DFT results

Y12PdBi6Se5 (C2/m, #12) was studied in r²SCAN, where its magnetic moment equals 0.00 μB/formula unit.